DFT results

Formula	Symmetry	Functional	Result
VCu$_2$Br$_6$	C2/c	r2SCAN+U+rVV10	shortest Cu–Br bond length 2.34 angstrom; shortest V–Br bond length 2.51 angstrom
SnScAgTe$_3$	Cmcm	r2SCAN+rVV10	shortest Ag–Te bond length 2.73 angstrom; shortest Sc–Te bond length 2.98 angstrom; shortest Sn–Te bond length 3.23 angstrom
Fe$_2$MoV$_5$	I4/mmm	r2SCAN	shortest V–Fe bond length 2.57 angstrom; shortest V–Mo bond length 2.57 angstrom; distance between nearest vanadium atoms 2.57 angstrom
Cu$_3$Pt$_3$Sc$_2$	Pmmm	r2SCAN	distance between nearest copper atoms 2.72 angstrom; shortest Sc–Pt bond length 2.72 angstrom; shortest Pt–Cu bond length 2.73 angstrom
SrBa$_2$I$_6$	P-62m	r2SCAN+rVV10	shortest Sr–I bond length 3.37 angstrom; shortest Ba–I bond length 3.48 angstrom
AcLiSi	P6$_3$/mmc	r2SCAN	shortest Li–Si bond length 2.67 angstrom; shortest Li–Ac bond length 3.39 angstrom
C$_{22}$H$_{34}$Cu$_2$I$_2$O$_4$S$_4$	C2/m	r2SCAN+rVV10	shortest H–C bond length 1.09 angstrom; distance between nearest carbon atoms 1.39 angstrom; shortest C–O bond length 1.42 angstrom; shortest C–S bond length 1.82 angstrom; shortest Cu–S bond length 2.27 angstrom; shortest Cu–I bond length 2.66 angstrom
In$_4$CoSr	Pmma	r2SCAN	shortest Co–In bond length 2.54 angstrom; shortest Sr–Co bond length 3.25 angstrom